Simulation summary

Crystal, Space group, Theory, Bandwidth of hyperbolic dispersion [eV], Average interband ε₂ between 800 and 2500 nm
V2WRh5, Pbam, r2SCAN meta-GGA, 0.00, 87
SrPd2Bi3, C2/m, r2SCAN+rVV10, 0.00, 47
TaRhAuZn, P4mm, r2SCAN meta-GGA, 0.00, 43
V4ZnC2As, P-6m2, r2SCAN meta-GGA, 0.00, 43
Mg2RhPt3Si4, P-4m2, r2SCAN meta-GGA, 0.00, 36
LaBi2O4Se, P4/mmm, r2SCAN meta-GGA, 0.22, 4.1
Ba2Au6Si3, P-62m, r2SCAN meta-GGA, 0.00, 30
Sr5Zn4In, P4/mmm, r2SCAN meta-GGA, 0.00, 25
ScIrGa, P-62m, r2SCAN meta-GGA, 0.00, 49
PdGa12Al6, R-3, r2SCAN meta-GGA, 0.00, 100
Y2Zr3Ir2, C2/m, r2SCAN meta-GGA, 0.00, 41
SrCoSi, P4/nmm, r2SCAN+rVV10, 0.00, 21
YPd2Al, R-3m, r2SCAN meta-GGA, 0.00, 15
CaIr6In6, Immm, r2SCAN meta-GGA, 0.00, 37
Mg3AuSn, Pmma, r2SCAN meta-GGA, 0.00, 32
Ru3Rh, P63/mmc, r2SCAN meta-GGA, 0.00, 55
Mg3Ni4Ga2, C2/m, r2SCAN meta-GGA, 0.00, 31
NiRh4Cu, P4/mmm, r2SCAN meta-GGA, 0.00, 83
In2Ga6Sn, P-3m1, r2SCAN meta-GGA, 0.00, 117
SrRhBi2, Cmcm, r2SCAN+rVV10, 0.00, 30
PtAu2In2Bi2, C2/m, r2SCAN+rVV10, 0.00, 51
Ta5Zn, P4/mmm, r2SCAN meta-GGA, 0.00, 44
AuSb2S2, P21/m, r2SCAN+rVV10, 0.38, 7.9
PdIn6, P4/mmm, r2SCAN meta-GGA, 0.00, 76